Calculated properties

Within r²SCAN, YPd3Sb2 (yttrium palladium antimonide) (C2/m, no. 12) is found to have a DOS at EF with SOC of 0.35 per eV per atom.

Within r²SCAN, the Nd-Ag-Sn compound Nd3Ag4Sn4 (Immm, no. 71) is found to have a DOS at EF with SOC of 0.21 per eV per atom.

the Ni-Ir-Zn compound NiIr2Zn (C2/m, no. 12) was studied in r²SCAN, where its DOS at EF with SOC equals 0.69 per eV per atom and its cohesive energy including spin-orbit coupling equals 4.81 eV atom⁻¹.

HfTi2Ir (Immm) was studied in r²SCAN, where its DOS at EF with SOC equals 0.71 per eV per atom and its cohesive energy including spin-orbit coupling equals 6.03 eV atom⁻¹.